DFT results

At the r2SCAN level, AlCuSc<sub>2</sub> (#123) (remark: metallic, and in good metals electrons carry most of the heat) shows a K/μ of 1.75, a speed of sound (longitudinal) of 6.13 km s⁻¹, a speed of sound (transverse waves) of 3.49 km s⁻¹, a Debye velocity of 3.88 km s⁻¹, a T<sub>D</sub> of 439 K and an amorphous limit of the lattice thermal conductivity of 1.1 W/m·K.

At the r2SCAN level, CuNi<sub>2</sub>Y<sub>5</sub> (#140) shows a ρλ figure of merit along the worst transport axis of 22.3 ×10⁻¹⁶ Ω m².

At the r2SCAN+U shifted to the HSE06 gap level, NbMnF<sub>6</sub> (#225) shows a n<sub>∞</sub> of 1.46, an electronic part of the relative permittivity (ε<sub>el</sub>) of 2.15, an index of refraction at 589 nm of 1.48, a photon energy hν at the 1 per micron onset of direct absorption of 5.09 eV, a calculated absorption onset energy minus bandgap of 2.83 eV and a photon energy hν at the 10 per micron onset of direct absorption of 5.14 eV.

According to HSE06, a substitutional boron impurity at the gallium site in monoclinic gallium(III) oxide (site multiplicity 4, Wyckoff letter i, coordinates 0.09, 0, 0.29) has a trap level E<sub>t</sub> − E<sub>v</sub> (+1/+2) of 0.61 eV, a trap depth E<sub>c</sub> − E<sub>t</sub> (+1/+2) of 3.60 eV, a trap level E<sub>t</sub> − E<sub>v</sub> (0/+1) of 0.78 eV and a trap depth E<sub>c</sub> − E<sub>t</sub> (0/+1) of 3.43 eV.

According to r2SCAN, Ni<sub>6</sub>Ge<sub>2</sub>As (#189) has a mean atomic volume of 12.0 Å^3/atom.

According to r2SCAN + SOC, Zn<sub>2</sub>Mg<sub>2</sub>CsP<sub>3</sub> (#47) has a valence-band split-off energy of 0.060 eV, a valence-band spin splitting of 0.00 meV, a valence-band spin-splitting constant of 0.00 eV Å, an energy separation of the spin-split conduction bands of 0.00 meV and a conduction-band spin-splitting constant α of 0.00 eV Å.

According to HSE06, a substitutional carbon impurity at the oxygen site in MgSO<sub>4</sub>·H<sub>2</sub>O (#15) (Wyck. 8f, x/a = 0.03, y/b = 0.3, z/c = 0.1) has a trap level E<sub>t</sub> − E<sub>v</sub> (−2/−1) of 5.49 eV and a trap depth E<sub>c</sub> − E<sub>t</sub> (−2/−1) of 2.18 eV.

According to r2SCAN, Ir<sub>2</sub>NiV (#123) has a ρλ figure of merit along the worst transport axis of 9.12 ×10⁻¹⁶ Ω m² and a transport spin polarization of -28 %.

According to r2SCAN, Ga<sub>4</sub>PdRu<sub>2</sub>La (#166) has a formation enthalpy of -0.50 eV per atom.

At the PET-OMat-S (machine-learned potential) level, CsRb3H4Se4 (P1) (-2% uniaxial strain along [100]) shows a mean atomic volume of 31.7 Å^3/atom.

At the r2SCAN+rVV10 level, AlNi<sub>5</sub>Te<sub>2</sub> (#139) shows a mean atomic volume of 16.1 Å^3/atom.

At the r2SCAN level, Lu on AlAs(001) shows an interface energy of -2.26 J/m2.